DFT results

GaLa₂MgN (P4/mmm) was studied in r2SCAN, where its atomic volume equals 22.7 A^3/atom.